Simulation summary

We ran r²SCAN on Mg3Pd4 (R-3) and found that its unscreened Drude plasma frequency ħω_p is 4.76 eV, its smallest principal value of unscreened ħω_p is 4.20 eV, its lowest plasmon excitation energy is 14.08 eV, its localized surface plasmon resonance quality factor −ε$_1$/ε$_2$ at 633 nm is 0.73, its total solar absorptance of an opaque surface is 31 % and its luminous transmittance of a 10 nm thick film is 34 %.
We ran r²SCAN on Sc2C (R-3m) and found that its unscreened Drude plasma frequency ħω_p is 2.31 eV, its smallest principal value of unscreened ħω_p is 1.03 eV, its lowest plasmon excitation energy is 12.61 eV, its total solar absorptance of an opaque surface is 60 %, its luminous transmittance of a 10 nm thick film is 45 % and its energy width ΔE of the hyperbolic window is 0.06 eV.
When Ba$_2$Pt$_4$Zn$_5$ (Fmmm) is calculated with r²SCAN, the unscreened Drude plasma frequency ħω_p is 3.05 eV, the smallest principal value of unscreened ħω_p is 2.10 eV, the lowest plasmon excitation energy is 20.63 eV, the localized surface plasmon resonance quality factor −ε$_1$/ε$_2$ at 633 nm is 0.19, the total solar absorptance of an opaque surface is 41 % and the luminous transmittance of a 10 nm thick film is 31 %.
When Ta$_3$V$_3$B$_4$ (Amm2) is calculated with r²SCAN, the unscreened Drude plasma frequency ħω_p is 4.15 eV, the smallest principal value of unscreened ħω_p is 3.85 eV, the lowest plasmon excitation energy is 23.21 eV, the total solar absorptance of an opaque surface is 43 %, the luminous transmittance of a 10 nm thick film is 22 % and the energy width ΔE of the hyperbolic window is 0.00 eV.